Simulation summary

TiW2RuN2 (Imm2)
functional: DFT (r2SCAN)
E_f: -0.47 eV per atom

SrYPtGa (Amm2)
functional: hybrid DFT (HSE06)
E_f: -0.80 eV per atom

Hf2Ni21B6 (Fm-3m)
functional: DFT (r2SCAN)
E_f: -0.38 eV per atom

zinc-blende CdTe (F-43m)
functional: HSE06+D3
E_f: -0.47 eV per atom
lab value: formation enthalpy -99.6 kJ/mol (298 K)

BaSr2Ti2O7 (I4/mmm)
functional: hybrid DFT (HSE06)
E_f: -3.19 eV per atom

EuGdAgTe3 (P2_1/m)
functional: r²SCAN+rVV10
E_f: -1.39 eV per atom

C8H5CuN2O2 (P2_1/c)
functional: r²SCAN+rVV10
E_f: -0.18 eV per atom

Ti2PdCu (Pmmm)
functional: DFT (r2SCAN)
E_f: -0.31 eV per atom